Calculated properties

HSE06+D3 run on La4HF3Cl8 (space group Imm2), at a pressure of 1 GPa finished: longest distance from H to its first shell of neighbours = 2.377 Å, change in volume = -4.760 %